Simulation summary

RbNaZn2F6 in P4/mmm, no. 123 was studied in r2SCAN, where its volume of the unit cell equals 132.0 Å³ and its number of formula units Z equals 1.
Within PBEsol, Ga4AlAsBi4 in R3m, no. 160 is found to have a volume of the unit cell (hexagonal axes) of 898.2 Å³ and a number of atoms in the cell of 30.
Within PBEsol, GaAl3PAs3 in Cm, no. 8 is found to have a volume of the unit cell (16 atoms) of 354.7 Å³ and a volume per atom of 22.17 Å³.
Within PBEsol+D3(BJ), Ga4As3Sb in I-42m, no. 121 is found to have a volume of the unit cell of 378.1 Å³ and a number of formula units Z of 2.
UAsSe in P4/nmm, no. 129 was studied in MACE-MPA-0 (machine-learned potential), where its volume of the unit cell equals 131.0 Å³ and its number of formula units Z equals 2.
Pb2ZrSnO6 in Fm-3m, no. 225 was studied in MACE-MPA-0 (machine-learned potential), where its volume of the unit cell (Z = 4) equals 576.9 Å³.
Within MACE-MPA-0 (machine-learned potential), V2Sn in I4/mmm is found to have a volume of the unit cell (Z = 2) of 96.25 Å³ and a volume per atom of 16.04 Å³.
Within r2SCAN, TaCu5Al4 in P4/mmm, no. 123 is found to have a volume of the unit cell (Z = 1) of 132.0 Å³.
Within r2SCAN, AgCrSe2 in R3m, no. 160 is found to have a volume of the unit cell (hexagonal axes) of 240.2 Å³ and a number of atoms in the cell of 12.
Ag8Ga in I4/mmm, no. 139 was studied in PBEsol, where its volume of the unit cell (Z = 2) equals 297.6 Å³ and its volume per atom equals 16.53 Å³.
L12 Pt3Sn in Pm-3m was studied in PBEsol, where its volume of the unit cell (4 atoms) equals 64.29 Å³ and its volume per atom equals 16.07 Å³.
Within r2SCAN, Ag2P3 in C2/m, no. 12 is found to have a volume of the unit cell of 391.4 Å³ and a number of atoms in the cell of 20.
MnInGe in I4mm, no. 107 was studied in r2SCAN, where its volume of the unit cell (6 atoms) equals 113.6 Å³.
Within r2SCAN, Li2MgGeTe4 in I-4 is found to have a volume of the unit cell (Z = 2) of 504.5 Å³.
Within PET-OMat-S (machine-learned potential), ordered Sc0.75In0.25N in Cmmm, no. 65 is found to have a volume of the unit cell (16 atoms) of 190.4 Å³ and a volume per atom of 11.90 Å³.
Within r2SCAN+U, AgCoF6 in P-1, no. 2 is found to have a volume of the unit cell of 98.24 Å³, a number of atoms in the cell of 8 and a volume per atom of 12.28 Å³.
W2SSe3 in P3m1 was studied in optB88-vdW, where its volume of the unit cell equals 124.2 Å³ and its number of formula units Z equals 1.
δ-HfN was studied in PBEsol, where its volume of the unit cell equals 90.53 Å³ and its number of atoms in the cell equals 8.
skutterudite BaFe4Sb12 was studied in r2SCAN, where its volume of the unit cell equals 792.5 Å³ and its number of atoms in the cell equals 34.
FeGa2 in Pmmm, no. 47 was studied in HISS, where its volume of the unit cell equals 49.39 Å³, its number of atoms in the cell equals 3 and its volume per atom equals 16.46 Å³.
ordered In0.2Ga0.8N in Cmc21, no. 36 was studied in HSE06, where its volume of the unit cell equals 483.6 Å³ and its number of atoms in the cell equals 40.
Y2Zr4O11 in Cm, no. 8 was studied in r2SCAN, where its volume of the unit cell (34 atoms) equals 415.1 Å³ and its volume per atom equals 12.21 Å³.
K2LiCuF6 in Fm-3m was studied in r2SCAN, where its volume of the unit cell (Z = 4) equals 492.8 Å³.
Within optB86b-vdW, A15 Nb3Ge in Pm-3n, no. 223 is found to have a volume of the unit cell (8 atoms) of 135.1 Å³.
Within LDA, Tl2SbBi in P-4m2, no. 115 is found to have a volume of the unit cell (Z = 1) of 146.8 Å³.
Within PBEsol, Bi2O2ClBr in P4mm is found to have a volume of the unit cell of 117.9 Å³ and a number of formula units Z of 1.
Within r2SCAN, Na2SiSe3 in C2/m, no. 12 is found to have a volume of the unit cell (Z = 4) of 675.8 Å³ and a volume per atom of 28.16 Å³.
Ba5Pb11F32 in Pm was studied in PBE0, where its volume of the unit cell equals 826.6 Å³, its number of formula units Z equals 1 and its volume per atom equals 17.22 Å³.
C12H7F4I2NO in P-1 was studied in r2SCAN+rVV10, where its volume of the unit cell equals 680.4 Å³ and its number of atoms in the cell equals 54.
Within PET-OMat-S (machine-learned potential), rock-salt AgBr in Fm-3m, no. 225 is found to have a volume of the unit cell (Z = 4) of 199.1 Å³.
Within r2SCAN, BaSrNi4Zn6 in Amm2, no. 38 is found to have a volume of the unit cell of 417.2 Å³ and a number of formula units Z of 2.
Within r2SCAN, Cd4Mg4Se3Te5 in Pm, no. 6 is found to have a volume of the unit cell of 507.3 Å³ and a number of atoms in the cell of 16.